Simulation summary

NaInGeO4 (space group I-4); r2SCAN meta-GGA; theoretical energy band gap: 3.20 eV
Ca4RuAg (space group C2/c); r2SCAN meta-GGA; interband imaginary permittivity ε″ at 3 eV: 5.4; interband imaginary permittivity ε″ at 5 eV: 2.6
YIn(BO3)2 (space group R-3); r2SCANh; total magnetic moment per atom: 0.00 μB/atom
Pb$_8$InRb$_5$ (space group No. 166), holes; HSE06 with spin–orbit coupling; Seebeck coefficient at 900 K and a carrier concentration of 1e+19 cm⁻³: 122 uV/K; Seebeck coefficient at 900 K and a carrier concentration of 1e+20 cm⁻³: 272 uV/K; Seebeck coefficient at 900 K and a carrier concentration of 1e+21 cm⁻³: 81 uV/K
AlB2-type TaB$_2$; DFT (PBEsol); total magnetic moment per atom: 0.00 μB/atom
TaLi$_2$O$_3$ (space group No. 71); r2SCAN meta-GGA; bulk modulus K: 157 GPa
ScTeBr (space group No. 59), wavelength: 193, thickness: 2000, diameter: 50, bias: 3, gap: HSE06, bands: hse06; a photodiode's simulation (drift-diffusion, with HSE06's gap and carriers and r2SCAN's spectrum); photodetector bandwidth: 2.04 GHz; QE at 193 nm: 100 %; efficiency-bandwidth product: 2.04 GHz; photodiode saturation current density: 114.4 A/cm²
Na$_4$Mn$_2$P$_2$O$_7$F$_6$ (space group No. 13); HSE06 hybrid DFT; theoretical energy band gap: 3.35 eV
LiTlO2 (space group P-3m1); r2SCAN+rVV10; total magnetic moment per atom: 0.00 μB/atom
Bi$_3$Zr$_4$ (space group No. 220); r2SCAN meta-GGA; interband imaginary permittivity ε″ at 0.5 eV: 71; interband imaginary permittivity ε″ at 0.75 eV: 44; interband imaginary permittivity ε″ at 1 eV: 27; interband imaginary permittivity ε″ at 1.25 eV: 21; interband imaginary permittivity ε″ at 1.5 eV: 18; interband imaginary permittivity ε″ at 2 eV: 15
tetragonal CoRh$_2$Sb (001) surface, terminated by half a layer of CoSb, with 2 Rh beneath; r2SCAN meta-GGA; vertical relaxation of surface antimony (negative towards the centre of the slab): -0.20 Å; vertical relaxation of surface cobalt (negative towards the centre of the slab): -0.35 Å
C22H30CdCl2N10O6S2 (space group P-1); r2SCAN+rVV10; convex hull distance ΔE$_{hull}$: 299 meV atom⁻¹; cohesive energy (E$_{coh}$): 4.51 eV per atom; volumetric mass density: 1.74 g/cm³